Calculated properties

According to PBE, In2CS (P3m1) has a unit cell volume (Z = 1) of 87.74 Å³.

At the r2SCAN level, Cu3 Ru3 Ti4 (No. 6) shows a unit-cell volume (Z = 8) of 1095 Å³ and a volume per atom of 13.69 Å³.

At the PET-OMat-S (machine-learned potential) level, Sr3AlGaAs4 (Cm) shows a volume of the conventional unit cell of 496.1 Å³, a number of formula units Z of 2 and a volume per atom of 27.56 Å³.

According to PBE, Al5 Mo2 Rh1 (No. 123) has a unit cell volume of 121.6 Å³ and a number of formula units Z of 1.